{"compound": "LaCuSe2", "space_group": "P21/c", "system": "Br on Se's site, site 4e at 0.41 0.11 0.72, in the growth that favours it most", "method": "r2SCAN with HSE06 band edges", "remark": "further charges may be stable", "formation energy at the VBM for charge state +1 [eV]": 0.03, "formation energy at the VBM for charge state 0 [eV]": 1.74, "formation energy at the VBM for charge state -1 [eV]": 3.69}
{"compound": "CsNaTiO₃", "space_group": "Cmcm", "system": "Na-on-Cs antisite (NaCs), growth conditions most conducive to defect formation", "method": "r2SCAN with HSE06 band edges", "formation energy at the VBM for charge state 0 [eV]": 0.49}
{"compound": "BaGa₂Ge₂O₈", "space_group": "P2₁/c", "system": "Si incorporated on the Ga sublattice (SiGa), 4e site at (0.07, 0.69, 0.06), most favorable growth conditions for the defect", "method": "r2SCAN with HSE06 band edges", "formation energy at the VBM for charge state +1 [eV]": -3.44, "formation energy at the VBM for charge state -1 [eV]": 6.28}
{"compound": "strontium nitrate (Sr(NO₃)₂)", "space_group": "Pa3̄", "system": "Cu interstitial defect (Cuᵢ), μ_i fixed by the host's decomposition phases", "method": "r2SCAN with HSE06 band edges", "remark": "further charges may be stable", "formation energy at the VBM for charge state +2 [eV]": -0.81, "formation energy at the VBM for charge state +1 [eV]": 0.21, "formation energy at the VBM for charge state 0 [eV]": 4.47}
{"compound": "RhPSe", "space_group": "P2₁3", "system": "Rh vacancy (VRh), growth conditions most conducive to defect formation", "method": "r2SCAN with HSE06 band edges", "remark": "further charges may be stable", "formation energy at the VBM for charge state -3 [eV]": 6.27}
{"compound": "chalcopyrite Ga₂AsP", "system": "As-on-Ga antisite (AsGa), growth conditions most conducive to defect formation", "method": "r2SCAN with HSE06 band edges", "formation energy at the VBM for charge state -4 [eV]": 10.65}
{"compound": "SiAsTe₃", "space_group": "R3̄", "system": "H interstitial defect (Hᵢ), growth conditions most conducive to defect formation", "method": "r2SCAN+rVV10 with HSE06 band edges", "formation energy at the VBM for charge state +1 [eV]": 1.24, "formation energy at the VBM for charge state -1 [eV]": 1.67}
{"compound": "GaAl₃N₄", "space_group": "Cm", "system": "Al-on-Ga antisite (AlGa), growth conditions most conducive to defect formation", "method": "r2SCAN with HSE06 band edges", "remark": "Its formation energy is below zero at every Fermi level, so either the crystal takes up this defect in bulk, or a competing phase that would limit it isn't listed", "formation energy at the VBM for charge state 0 [eV]": -0.11}
{"compound": "Ta2RuPtSn2", "space_group": "I-42d", "system": "In on Sn's site, in the growth that favours it most", "method": "r2SCAN with HSE06 band edges", "formation energy at the VBM for charge state 0 [eV]": 1.37, "formation energy at the VBM for charge state -1 [eV]": 1.39}
{"compound": "SrAu2S2", "space_group": "I41/amd", "system": "F on S's site, in the growth that favours it most", "method": "r2SCAN+rVV10 with HSE06 band edges", "formation energy at the VBM for charge state +1 [eV]": 1.61, "formation energy at the VBM for charge state 0 [eV]": 2.67, "formation energy at the VBM for charge state -1 [eV]": 3.02}
{"compound": "InAlSb₂", "space_group": "R3m", "system": "Si incorporated on the Al sublattice (SiAl), growth conditions most conducive to defect formation", "method": "r2SCAN+rVV10 with HSE06 band edges", "formation energy at the VBM for charge state +1 [eV]": 0.47, "formation energy at the VBM for charge state 0 [eV]": 1.45, "formation energy at the VBM for charge state -1 [eV]": 2.62, "formation energy at the VBM for charge state -2 [eV]": 4.36}
{"compound": "AgIn₅S₈", "space_group": "F4̄3m", "system": "In-on-Ag antisite (InAg), growth conditions most conducive to defect formation", "method": "r2SCAN with HSE06 band edges", "remark": "further charges may be stable; Its formation energy is below zero at every Fermi level, so either the crystal takes up this defect in bulk, or a competing phase that would limit it isn't listed", "formation energy at the VBM for charge state +2 [eV]": -2.96, "formation energy at the VBM for charge state +1 [eV]": -2.06, "formation energy at the VBM for charge state 0 [eV]": -1.12}
{"compound": "corundum-type Mg₄Nb₂O₉", "system": "Al incorporated on the Mg sublattice (AlMg), Wyckoff 4d, x = 1/3, y = 2/3, z = 0.31, chemical potentials most favourable to this defect", "method": "r2SCAN with HSE06 band edges", "remark": "further charges may be stable", "formation energy at the VBM for charge state +1 [eV]": -3.40, "formation energy at the VBM for charge state 0 [eV]": 0.84}
{"compound": "RbCdCl3", "space_group": "Pnma", "system": "Y on Cd's site, in the growth that favours it most", "method": "r2SCAN+rVV10 with HSE06 band edges", "formation energy at the VBM for charge state +1 [eV]": -2.99, "formation energy at the VBM for charge state 0 [eV]": 1.01, "formation energy at the VBM for charge state -1 [eV]": 5.68}
{"compound": "AgIn₃P₂Te₂", "space_group": "P4̄m2", "system": "N incorporated on the Te sublattice (NTe), growth conditions most conducive to defect formation", "method": "r2SCAN+rVV10 with HSE06 band edges", "remark": "further charges may be stable", "formation energy at the VBM for charge state 0 [eV]": 2.91, "formation energy at the VBM for charge state -1 [eV]": 3.27}
{"compound": "α-calcium pentafluoroaluminate", "system": "O incorporated on the F sublattice (OF), 4e site at (0, 0.06, 0.25), most favorable growth conditions for the defect", "method": "r2SCAN with HSE06 band edges", "formation energy at the VBM for charge state +1 [eV]": 0.46, "formation energy at the VBM for charge state 0 [eV]": 1.64, "formation energy at the VBM for charge state -1 [eV]": 5.72}